Computed values

* ScZrMnCo3 [R3m]: r2SCAN+SOC bound on the energy product 99 kJ/m³, spin magnetisation 0.71 T